DFT results

Crystal & Symmetry & Functional & Calculated onset–gap separation (E$_{onset}$ − E$_{gap}$) [eV] & Photon energy at which the direct absorption coefficient reaches 10 μm⁻¹ [eV] & α$_{direct}$ at λ = 589 nm [per μm] & Ideal solar cell efficiency η (thickness L = 0.5 μm, direct absorption) [%] \\
\hline
Sr$_3$Si$_8$P$_{14}$ & P2$_1$/c, no. 14 & r2SCAN shifted to the HSE06 gap & 0.57 & 2.55 & 0.69 & 14.1 \\
CrGaTe$_3$ & Pnma, no. 62 & r2SCAN+rVV10 shifted to the HSE06 gap & 0.34 & 1.68 & 25 & 19.3 \\
Bi2O3 & P42/nmc & r2SCAN shifted to the HSE06 gap & 0.39 & 3.90 & 0.00 & 6.4 \\
InCo$_2$Ta$_2$Sb & I$\bar{4}$2d, no. 122 & r2SCAN shifted to the HSE06 gap & 0.28 & 1.93 & 15 & 27.5 \\
GeAsP & C2 & r2SCAN+rVV10 shifted to the HSE06 gap & 0.26 & 2.56 & 0.00 & 12.6 \\
UCsI$_6$ & R$\bar{3}$, no. 148 & r2SCAN+U shifted to the HSE06 gap & 0.02 & 2.00 & 17 & 24.8 \\
LiBr$_3$ & R$\bar{3}$m, no. 166 & r2SCAN+rVV10 shifted to the HSE06 gap & 0.40 & 3.18 & 0.00 & 9.7 \\
KAsSeS & Cc, no. 9 & r2SCAN+rVV10 shifted to the HSE06 gap & 0.01 & 2.67 & 0.00 & 16.1 \\